{"compound": "NiCoHfSi₂", "space_group": "C2/m", "system": "Al incorporated on the Si sublattice (next to 3 Co, 1 Ni and 1 Si), 1 out of 12", "method": "r2SCAN", "substitution energy [eV]": 1.02}
{"compound": "SnLi₇", "space_group": "Fm3̄m", "method": "r2SCAN", "density [g/cm³]": 1.83, "cohesive energy [eV/atom]": 1.96, "states at Fermi level [per eV per atom]": 0.36}
{"compound": "Mn₂ZrB₂C", "space_group": "Cmmm", "method": "PBE", "largest atomic moment [μB]": 1.55, "magnetisation [T]": 0.00, "size of the spin polarisation at Fermi level [%]": 0.0, "lead of parallel spins over the best other order [meV per magnetic atom]": -25.1}
{"compound": "MgCaLi₂C₄N₂", "space_group": "Cm", "system": "nonmagnetic calculation", "method": "r2SCAN", "energy of formation [eV per atom]": -0.41}
{"compound": "ordered In₁.₅Al₀.₅O₃", "space_group": "R3", "method": "LDA", "remark": "doubtful", "hole mass (harmonic mean over directions) [m_e]": 2.381}
{"compound": "CrCoDy₂O₆", "space_group": "P2₁/c", "method": "r2SCAN", "remark": "4f moments left out", "largest atomic moment [μB]": 2.32, "magnetisation [T]": 0.00, "lead of parallel spins over the best other order [meV per magnetic atom]": -36.8}
{"compound": "Hg₃GeF₆", "space_group": "R3̄", "method": "optB86b-vdW", "energy of formation [eV per atom]": -1.80}
{"compound": "hexagonal silver oxide", "space_group": "P3̄m1", "system": "fixed Ag₂F cell", "method": "PBEsol", "density of states within about 0.2 eV of the Fermi level [states/eV per atom]": 0.866, "mean Fermi velocity [10⁵ m/s]": 2.407, "Drude plasma energy (mean over directions) [eV]": 3.640, "Drude plasma energy (in the basal plane) [eV]": 3.632, "Drude plasma energy (along c) [eV]": 3.655, "resistivity times mean free path, ρλ (mean over directions) [10⁻¹⁶ Ω m²]": 11.33}
{"compound": "Pt₄BaSe₆", "space_group": "C2/m", "method": "r2SCAN", "density [g/cm³]": 8.48, "cohesive energy [eV/atom]": 4.41}
{"compound": "Cs2GdYCl6", "space_group": "Fm-3m", "method": "r2SCAN", "net moment [μB per atom]": 0.00}
{"compound": "CdK₂GeO₄", "space_group": "I4̄", "method": "r2SCANh", "volume [Å³ per atom]": 16.5}
{"compound": "Ca₄N₂S", "space_group": "Fd3̄m", "method": "r2SCAN", "computed least direct gap [eV]": 1.95}
{"compound": "Sr₂SbI", "space_group": "R3̄m", "method": "r2SCAN+rVV10", "density [g/cm³]": 4.48, "energy above competing phases [meV/atom]": 9, "cohesive energy [eV/atom]": 3.61}
{"compound": "GaAuCoNb₅", "space_group": "Fmmm", "method": "r2SCAN", "volume [Å³ per atom]": 16.7}
{"compound": "LiAg6In", "space_group": "Fm-3m", "method": "r2SCAN", "energy of formation [eV per atom]": -0.09}
{"compound": "Zr₂BN", "space_group": "Cmcm", "method": "r2SCAN", "density [g/cm³]": 6.68, "energy above competing phases [meV/atom]": 36, "cohesive energy [eV/atom]": 6.95, "states at Fermi level [per eV per atom]": 0.30}
{"compound": "Na₄AsH", "space_group": "I4₁/a", "method": "r2SCAN", "net moment [μB per atom]": 0.00}
{"compound": "PdGeSe", "space_group": "P2₁3", "method": "r2SCAN+rVV10", "net moment [μB per atom]": 0.00}
{"compound": "V₂ZrLi₂O₅", "space_group": "C2/c", "method": "r2SCAN", "density [g/cm³]": 4.96, "cohesive energy [eV/atom]": 5.93}
{"compound": "RbCdAs", "space_group": "P63/mmc", "method": "a fit to the RPA's screening (on r2SCAN's bands)", "inverse range of the screening [Å⁻¹]": 1.09}
{"compound": "VSiO₉P₂", "space_group": "P4/ncc", "method": "r2SCAN+U", "density [g/cm³]": 3.04, "energy above competing phases [meV/atom]": 6}
{"compound": "carbon", "space_group": "R3̄m", "system": "sheet, 1 monolayer", "method": "rev-vdW-DF2", "cleavage energy [J/m²]": 0.34}
{"compound": "NbTa₂N₃", "space_group": "P6̄", "method": "rVV10", "volume [Å³ per atom]": 11.8}
{"compound": "SmRbSe₂", "space_group": "R3̄m", "method": "r2SCAN+rVV10", "remark": "4f moments left out", "net moment [μB per atom]": 0.00}
{"compound": "ordered In₀.₃₇₅Ga₀.₂₅Al₀.₃₇₅N", "space_group": "Cm", "method": "PBEsol", "mean distance from N to its 4 nearest neighbours [Å]": 2.013}
{"compound": "RhMgKF₆", "space_group": "F4̄3m", "system": "nonmagnetic calculation", "method": "rev-vdW-DF2", "energy of formation [eV per atom]": -2.59}
{"compound": "antifluorite Mg2Ge", "space_group": "Fm-3m", "system": "on the lattice of Mg2Si", "method": "PBEsol", "lowest optical phonon at the zone centre (negative if imaginary) [cm⁻¹]": 223.4}
{"compound": "clinopyroxene zinc metasilicate", "method": "GW (G0W0 from r2SCAN)", "computed band gap [eV]": 6.63}
{"compound": "europium(II) carbonate", "space_group": "R3̄c", "method": "r2SCAN+rVV10", "density [g/cm³]": 5.02, "energy above competing phases [meV/atom]": 69, "cohesive energy [eV/atom]": 6.10}
{"compound": "strontium lutetium oxide", "space_group": "Fd3̄m", "method": "r2SCAN", "density [g/cm³]": 7.51, "energy above competing phases [meV/atom]": 39, "cohesive energy [eV/atom]": 6.71}
{"compound": "MoLiN₂", "space_group": "R3m", "method": "PBEsol, at 300 K with vibrations", "volume at 300 K with vibrations by PBEsol [Å³ per atom]": 9.63}
{"compound": "MoVO₃", "space_group": "R3c", "method": "r2SCAN+U+rVV10", "density [g/cm³]": 5.90, "energy above competing phases [meV/atom]": 14}